Compound; Symmetry; Functional; Remark; Result
NiAs-type IrSn; -; r²SCAN; -; "volume of the unit cell 77.68 Å³; number of formula units Z 2"
Au6GaGe; P-1, no. 2; r²SCAN; -; "volume of the unit cell 148.2 Å³; number of atoms in the cell 8; volume per atom 18.53 Å³"
SrMg2In; F-43m; rSCAN; -; "volume of the unit cell 433.8 Å³; number of formula units Z 4; volume per atom 27.11 Å³"
PrNiSn3; I4mm, no. 107; r²SCAN; -; volume of the unit cell (10 atoms) 238.6 Å³
MnFe4Ni5; P4/m; PBEsol; -; "volume of the unit cell 107.7 Å³; number of atoms in the cell 10; volume per atom 10.77 Å³"
RhCo5Ni2; Pmmn, no. 59; PET-OMat-S (machine-learned potential); -; volume of the unit cell (16 atoms) 180.8 Å³
ZnSnN2; R3m, no. 160; MACE-MPA-0 (machine-learned potential); -; volume of the unit cell (hexagonal axes, 12 atoms) 169.2 Å³
Ga2AlPSb2; I-4m2; LDA; -; "volume of the unit cell 242.7 Å³; number of formula units Z 2"
Ti7B3; P63mc, no. 186; r²SCAN; -; "volume of the unit cell (20 atoms) 267.6 Å³; volume per atom 13.38 Å³"
Ga4B3N6P; R3m, no. 160; r²SCAN; -; "volume of the unit cell (hexagonal axes) 418.1 Å³; number of formula units Z 3"
K2TiRuO6; Amm2; r²SCAN; -; volume of the unit cell (Z = 2) 285.1 Å³
Ga4AsSb3; Cmmm; PBEsol; doubtful: it relaxed to a cell whose proportions differ from the given one's by over 8%; "volume of the unit cell 340.2 Å³; number of formula units Z 2"
K3BrO; Pm-3m; PBE+D3(BJ); -; "volume of the unit cell 139.4 Å³; number of atoms in the cell 5"
CdPbH3F3; Pmmm, no. 47; PBE; -; volume of the unit cell (Z = 1) 152.5 Å³
CsAuF6; R-3, no. 148; r²SCAN; doubtful: two programs disagree under PBEsol; volume of the unit cell (hexagonal axes, 24 atoms) 427.3 Å³
PdAl2; Fm-3m, no. 225; HSE06; -; volume of the unit cell (12 atoms) 205.6 Å³